At the HSE06 level, ZnMnO3 [R-3] shows a calculated least direct gap of 3.51 eV, a density of 5.73 g/cm³ and an energy above competing phases of 18 meV/atom. According to r2SCAN+rVV10, CeYSbI2 [P3m1, trigonal] has a calculated band gap with spin-orbit coupling of 0.00 eV. According to HSE06, the cesium mercury nickel fluoride CsHgNiF6 [Imma, orthorhombic] has a calculated band gap of 3.32 eV. At the r2SCAN+rVV10 level, Pt2SnBi3 intermetallic [Pm, monoclinic] shows a calculated band gap of 0.00 eV. At the r2SCAN+rVV10 level, P4/mmm BaNb4O6(100) on Cmcm AgCuS(010) shows a shortest distance across of 2.51 Å and an interface dipole of -1.78 eV. At the r²SCAN level, La2HfIn9 intermetallic [P4/mmm, tetragonal] shows a shear modulus of 29.2 GPa, a Young's modulus of 75.7 GPa, a Poisson ratio of 0.29, a density of 8.12 g/cm³, a hydrostatic bulk modulus of 61.4 GPa and a universal anisotropy index of 0.04. At the r2SCAN+rVV10 shifted to the HSE06 gap level, the cesium manganese antimonide CsMnSb [P4/nmm, tetragonal] shows a refractive index at long wavelengths of 2.84, an electronic permittivity of 8.08, a refractive index at 589 nm of 3.62, a birefringence at long wavelengths of 0.250, a birefringence at 589 nm of 0.528 and an onset of direct absorption at 1 per μm of 1.65 eV. At the r²SCAN level, Ti2Nb3Cu2 [C2/m] shows an elastic constant (C44) of 37.9 GPa, an elastic constant (C55) of 49.9 GPa, an elastic constant (C66) of 40.3 GPa, an elastic constant (C15) of 7.3 GPa, an elastic constant (C25) of -3.6 GPa and an elastic constant (C35) of -0.7 GPa. At the r2SCAN+U+rVV10 level, CsFe2Cl6 [C2] shows a Neel temperature of 18 K, a mean field temperature of 67 K, a Curie Weiss temperature of -61 K, a magnon bandwidth of 8.8 meV, a fastest magnon speed of 3.0 km/s and a slowest magnon speed of 0.83 km/s. At the r2SCAN+rVV10 level, the gallium phosphide Ga3P4 [Cmc21, orthorhombic] shows a density of 4.02 g/cm³, an energy above competing phases of 52 meV/atom, a cohesive energy of 3.72 eV/atom and a states at Fermi level of 0.02 per eV per atom. At the r2SCAN+U+rVV10 level, the nickel cobalt oxide NiCo3O8 [R-3m, rhombohedral] (temperature: 600 K) shows a median speed (heat carriers along the worst direction) of 1.6 km/s and a median lifetime (heat carriers along the worst direction) of 17 ps. According to PBEsol+DMFT, ZrMoIr6 intermetallic [P4/mmm, tetragonal] has a largest lasting moment of a d shell in the paramagnet of 0.071 μB, a largest instantaneous moment of a d shell of 1.753 μB and a mass enhancement of the quasiparticles of 1.013.